According to r2SCAN meta-GGA, ClH3Pu2 [P-3m1] has a cell volume V of 88.62 Å³ and a number of atoms in the cell of 6.
At the HSE06 hybrid DFT level, Hg2O8Te3 [C2/c] shows a unit-cell volume (Z = 4) of 969.8 Å³.
At the MACE-MPA-0 (machine-learned potential) level, O7ScSi2Y [C2] shows a unit cell volume (Z = 2) of 275.8 Å³.
According to DFT (PBE), VFeNiGe [F-43m] (remark: doubtful) has a unit cell volume (Z = 4) of 194.6 Å³.
At the rev-vdW-DF2 level, MnSeF [P3m1] shows a unit cell volume (3 atoms) of 52.51 Å³.
At the r²SCAN+rVV10 level, Cd2Hg2Se3Te [C2] shows a cell volume of 481.6 Å³ and a number of formula units Z of 2.
At the r2SCAN meta-GGA level, intermetallic CuAuAg3 [C2/c] shows a unit cell volume (20 atoms) of 325.5 Å³.
According to r2SCAN meta-GGA, intermetallic Lu2Hf2TaAg3 [P4/nmm] has a cell volume V of 333.9 Å³ and a number of atoms in the cell of 16.
According to optB86b-vdW, C2In4SeSn [P-6m2] has a unit-cell volume of 154.1 Å³ and a number of atoms in the cell of 8.
At the SevenNet-0 (machine-learned potential) level, titanium zirconium oxide (TiZrO4) [C2/m] shows a unit cell volume (24 atoms) of 330.5 Å³ and a volume per atom of 13.77 Å³.
At the r2SCAN meta-GGA level, B2 MgY [Pm-3m] shows a unit cell volume (Z = 1) of 55.53 Å³ and a volume per atom of 27.76 Å³.
At the SevenNet-0+D3(BJ) (machine-learned potential) level, lanthanum scandium aluminum oxide (LaScAl2O6) [P2_1/c] shows a unit cell volume of 244.4 Å³ and a number of formula units Z of 2.
According to r²SCAN+rVV10, cesium potassium iodide (CsKI2) [P4/mmm] has a conventional cell volume of 203.3 Å³ and a number of atoms in the cell of 4.
According to PET-OMAD-S (machine-learned potential), W2AlInO8 [Pmmm] has a unit-cell volume of 134.3 Å³, a number of formula units Z of 1 and a volume per atom of 11.19 Å³.
According to HSE06+D3(BJ), SnPtS3Te [P3m1] has a conventional cell volume of 127.1 Å³ and a number of atoms in the cell of 6.
According to DFT-LDA, PbO [P4/nmm] has a conventional cell volume (Z = 2) of 75.18 Å³.